We ran r2SCAN+D4 on CsInTe2 (C2/c) and found that its unit cell volume is 2797 Å³ and its number of atoms in the cell is 64.
We ran r2SCAN on monoclinic Rh10CrV (Cm, monoclinic) and found that its conventional cell volume is 322.4 Å³ and its number of atoms in the cell is 24.